Calculated properties

According to r²SCAN+U, InTiVF6 (C2/c) has a B_0 of 36 GPa.

At the r2SCAN level, ZrPtZn (P-62m) shows a B_0 of 160 GPa.

According to r2SCAN, MnPd6Te (P4/mmm) has a B_0 of 154 GPa.

According to r2SCAN, ScIrPtGa (Pmmm) has a B_0 of 191 GPa.

According to r2SCAN, LaNi3Si2 (Imma) has a B_0 of 147 GPa.

At the r²SCAN+rVV10 level, Ba2Hg (I4/mmm) shows a B_0 of 18 GPa.

At the r2SCAN level, Y2ScN3 (P-3m1) shows a B_0 of 181 GPa.

According to SevenNet-0 (machine-learned potential), AuNiSb2 (P-3m1) has a B_0 of 89 GPa.

According to r2SCAN, Ca5LaN4 (C2/m) has a B_0 of 60 GPa.

At the r2SCAN level, Mg2SiSe4 (Pnma) shows a B_0 of 49 GPa.

At the r2SCAN level, Al2SiS (I-42d) shows a B_0 of 72 GPa.

At the r2SCAN level, LaZr2Ag (P4mm) shows a B_0 of 70 GPa.